As2BaS6Sr2 (space group Cc)
functional: optB86b-vdW
total moment μ_tot: 0.00 μB per formula unit

Fe2CoPd (space group Cmmm)
functional: PBEsol+SOC
remark: another spin order may be lower
total moment μ_tot: 7.29 μB per formula unit

Mn2Zr2O7 (space group Ima2)
functional: PBE+U
remark: another spin order may be lower
total moment μ_tot: 8.00 μB per formula unit

Ag2ICl (space group R-3m)
functional: r²SCAN+rVV10
total moment μ_tot: 0.00 μB per formula unit

ruthenium tetroxide (space group C2/c)
functional: r²SCAN+rVV10
total moment μ_tot: 0.00 μB per formula unit

Cl8Cs3W (space group Cmc21)
functional: r²SCAN+U+rVV10
total moment μ_tot: 1.00 μB per formula unit

FePCl8 (space group F-43m)
functional: DFT (PBE)
total moment μ_tot: 0.00 μB per formula unit

Bi2MoO12PbV2 (space group P-4)
functional: r2SCAN meta-GGA
total moment μ_tot: 0.00 μB per formula unit

In2Ge2O7 (space group Fd-3m)
functional: r²SCAN+rVV10
total moment μ_tot: 0.00 μB per formula unit

BaLa2O6Th (space group P-3m1)
functional: r2SCAN meta-GGA
total moment μ_tot: 0.00 μB per formula unit

I8Na6Pd (space group Fm-3m)
functional: r²SCAN+rVV10
total moment μ_tot: 0.00 μB per formula unit

Mn3CoNi4 (space group Cmmm)
functional: DFT-LDA
remark: another spin order may be lower
total moment μ_tot: 14.01 μB per formula unit

Cr2Si (space group P31m)
functional: r2SCAN meta-GGA
total moment μ_tot: 0.2 μB per formula unit

ClF2Si (space group P21/c)
functional: r²SCAN+rVV10
total moment μ_tot: 0.00 μB per formula unit

GaNd2Ni2 (space group Immm)
functional: MVS
remark: other calculations of this phase find no net moment
total moment μ_tot: 6.32 μB per formula unit

Heusler AlFe2Ti
functional: DFT (PBEsol)
total moment μ_tot: 0.92 μB per formula unit

As4O3S3 (space group R-3)
functional: r²SCAN+D4
total moment μ_tot: 0.00 μB per formula unit

Ba2CuO3 (space group Immm)
functional: DFT (PBEsol)
remark: the magnetic order is undecided
total moment μ_tot: 0.07 μB per formula unit

Ba3Pb2Pa2O12 (space group P4/mmm)
functional: r2SCAN meta-GGA
total moment μ_tot: 0.00 μB per formula unit

Nb3S4 (space group P63/m)
functional: r2SCAN meta-GGA
total moment μ_tot: 0.00 μB per formula unit

C2LuMn (space group Pnma)
functional: DFT (PBE)
total moment μ_tot: 0.00 μB per formula unit

RbInH2 (space group Cmcm)
functional: r²SCAN+rVV10
total moment μ_tot: 0.00 μB per formula unit

B2Os3Tm (space group P6/mmm)
functional: DFT (PBE)
remark: 4f moments left out
total moment μ_tot: 0.00 μB per formula unit

GaNdTe2 (space group Pmc21)
functional: r²SCAN+rVV10
remark: 4f moments left out
total moment μ_tot: 0.00 μB per formula unit

LaThCo2Ni8 (space group P6/mmm)
functional: DFT (PBEsol)
total moment μ_tot: 4.15 μB per formula unit

MnSb2W (space group P-3m1)
functional: DFT (PBEsol)
remark: doubtful: it relaxed to a cell whose proportions differ from the given one's by over 8%
total moment μ_tot: 0.00 μB per formula unit

O6TiZr2 (space group P42/mnm)
functional: HSE06 hybrid DFT
total moment μ_tot: 0.00 μB per formula unit

MnNi9O10 (space group C2/m)
functional: r²SCAN+U
total moment μ_tot: 3.0 μB per formula unit

2H-strontium nickelate
functional: r2SCAN meta-GGA
total moment μ_tot: 0.00 μB per formula unit

AgCl4Re (space group P-1)
functional: r²SCAN+rVV10
total moment μ_tot: 0.00 μB per formula unit

GaMo3O6 (space group P1)
functional: r2SCAN meta-GGA
total moment μ_tot: 0.00 μB per formula unit

Cu4CdZnGe2O8 (space group P2)
functional: r2SCAN meta-GGA
total moment μ_tot: 0.00 μB per formula unit